Computed values

According to DFT-r2SCAN, orthorhombic HfPtSi2 in Cmcm has a DOS at the Fermi level (SOC included) of 0.14 per eV per atom and an atomisation energy per atom including spin-orbit effects of 5.89 eV/atom. At the DFT-r2SCAN level, Au2AgSn in Fm-3m shows a DOS at the Fermi level (SOC included) of 0.23 per eV per atom. According to DFT-r2SCAN, tetragonal Mg4Pd15Bi in P4/mmm has a DOS at the Fermi level (SOC included) of 0.77 per eV per atom. At the DFT-r2SCAN level, orthorhombic Ag3Au2 in Immm shows a DOS at the Fermi level (SOC included) of 0.25 per eV per atom. According to DFT-r2SCAN, cubic ScRuRhSb in F-43m has a DOS at the Fermi level (SOC included) of 0.40 per eV per atom. At the DFT-r2SCAN level, orthorhombic Sc4Mg2Hf in Cmmm shows a DOS at the Fermi level (SOC included) of 0.85 per eV per atom and an atomisation energy per atom including spin-orbit effects of 3.56 eV/atom. At the r2SCAN+rVV10 level, tetragonal Ba2Au4BiSb3 in P-4m2 shows a DOS at the Fermi level (SOC included) of 0.40 per eV per atom. At the DFT-r2SCAN level, rhombohedral MgAu4ZnAl2 in R-3m shows a DOS at the Fermi level (SOC included) of 0.24 per eV per atom. At the r2SCAN+rVV10 level, monoclinic Co3PtTe8 in C2/m shows a DOS at the Fermi level (SOC included) of 0.38 per eV per atom. According to DFT-r2SCAN, tetragonal Sc2PtCu in P4/mmm has a DOS at the Fermi level (SOC included) of 0.60 per eV per atom and an atomisation energy per atom including spin-orbit effects of 5.08 eV/atom.